First-principles data

germanium antimonide (GeSb) in #225 / DFT-r2SCAN / volume of the conventional unit cell (8 atoms) 192.0 Å³
In4Sn in #166 / r2SCAN+rVV10 / unit cell volume (hexagonal axes) 781.2 Å³ / number of atoms in the cell 30 / volume per atom 26.04 Å³
cubic zirconium carbide / WC / unit cell volume (Z = 4) 102.6 Å³
Ba7Nb6O21 in #166 / DFT-r2SCAN / volume of the unit cell (hexagonal axes, Z = 3) 1449 Å³
Ba2ZrRuO6 in #123 / DFT-PBEsol / volume of the unit cell 137.2 Å³ / number of formula units Z 1
Nb3CoFe2 in P4/mmm / DFT-PBEsol / cell volume (Z = 1) 83.88 Å³ / volume per atom 13.98 Å³
Ruddlesden-Popper Sr3Fe2O6 in I4/mmm / DFT-r2SCAN (remark: not the ground state) / cell volume (Z = 2) 302.5 Å³ / volume per atom 13.75 Å³
Li2BaSiTe4 in #121 / r2SCAN+rVV10 / cell volume V (Z = 2) 499.4 Å³
Lu7HfW11SbO48 in #1 / DFT-r2SCAN / cell volume 1356 Å³ / number of formula units Z 1 / volume per atom 19.94 Å³
AuCu3-type YSn3 / DFT-r2SCAN / conventional cell volume (4 atoms) 103.6 Å³
AlB2As2Sb in #156 / DFT-r2SCAN / conventional cell volume (6 atoms) 109.7 Å³
LuYO2S in #156 / DFT-r2SCAN / unit cell volume 79.45 Å³ / number of atoms in the cell 5 / volume per atom 15.89 Å³